Simulation summary

Q: What does r2SCAN give for Sr$_2$TeCl$_2$ in P$\bar{3}$m1?
A: The conventional cell volume (Z = 1) is 161.1 Å³.

Q: What does r2SCAN give for ZrMn$_6$Sn$_6$ in P6/mmm?
A: The conventional cell volume (13 atoms) is 244.8 Å³ and the volume per atom is 18.83 Å³.

Q: What does Buckingham (force field) give for brookite TiO2 in Pbca?
A: The conventional cell volume is 253.6 Å³ and the number of formula units Z is 8.

Task: estimate the GFN1-xTB (tight binding) result for 3C-Ag.
Answer: conventional cell volume 75.65 Å³, number of atoms in the cell 4 and volume per atom 18.91 Å³

Task: estimate the HSEsol result for Rb$_2$CuSbBr$_6$ in Fm$\bar{3}$m.
Answer: conventional cell volume (40 atoms) 1247 Å³

Q: What does HSE06 give for In$_2$O$_2$(CO$_3$) in Cm?
A: The conventional cell volume is 197.8 Å³, the number of formula units Z is 2 and the volume per atom is 12.36 Å³.

Q: What does MACE-MPA-0 (machine-learned potential) give for Cd$_3$HgZnSTe$_4$ in Cm?
A: The conventional cell volume is 661.7 Å³, the number of formula units Z is 2 and the volume per atom is 33.08 Å³.

Q: What does B3LYP give for BiMg$_2$VO$_6$ in Pnma?
A: The conventional cell volume (Z = 4) is 545.2 Å³.

Task: estimate the LDA result for CaCd$_2$ in P6/mmm.
Answer: conventional cell volume (3 atoms) 71.90 Å³ and volume per atom 23.97 Å³

Q: What does r2SCAN-L give for ZnTi$_5$ in P$\bar{6}$m2?
A: The conventional cell volume (Z = 1) is 101.7 Å³ and the volume per atom is 16.94 Å³.

Task: estimate the r2SCAN+rVV10 result for Tl$_4$SnS$_3$ in P4/ncc.
Answer: conventional cell volume 868.8 Å³ and number of formula units Z 4

Q: What does PBEsol give for Ni$_3$PdPt$_4$Bi$_8$ in P$\bar{3}$m1?
A: The conventional cell volume (16 atoms) is 339.0 Å³.

Q: What does PET-OMat-S (machine-learned potential) give for Mo$_2$Fe$_3$Al in P4/mmm?
A: The conventional cell volume is 77.34 Å³ and the number of atoms in the cell is 6.

Task: estimate the PBEsol result for Cd4SSeTe2 in P-42m.
Answer: conventional cell volume 241.5 Å³ and number of formula units Z 1

Task: estimate the r2SCAN result for Co$_3$AgPd$_2$Sb$_6$ in R$\bar{3}$.
Answer: conventional cell volume (hexagonal axes, 36 atoms) 680.8 Å³ and volume per atom 18.91 Å³

Task: estimate the r2SCAN+U result for AgCo$_2$O$_4$ in P2/c.
Answer: conventional cell volume (14 atoms) 167.7 Å³